DFT results

Li2ZnGeS4 (Pc)
functional: r²SCAN
largest squared electromechanical coupling factor for thickness-shear vibration: 2.0 %
thin-film piezo coefficient e31f (max.): 0.26 C/m2
largest piezoelectric energy harvesting (PEH) figure of merit: 0.99 GPa

GdFe6Ga6 (Immm)
functional: r²SCAN
elastic stiffness constant C11: 241 GPa
elastic stiffness constant C12: 58.9 GPa
elastic stiffness constant C13: 84.0 GPa
elastic stiffness constant C22: 259 GPa
elastic stiffness constant C23: 45.9 GPa
elastic stiffness constant C33: 245 GPa

As2SO2 (P1), P1 chemical order, 44% hetero-pairs
functional: G0W0+BSE
binding energy E_bind of the lowest momentum-direct exciton: 0.787 eV
lowest optically allowed excitonic transition energy: 3.910 eV
refractive index at 589 nm including excitonic effects: 2.139

SrBiNbO5 (P21/c)
functional: r²SCAN
energy above the lowest-energy combination of other phases: 8 meV/atom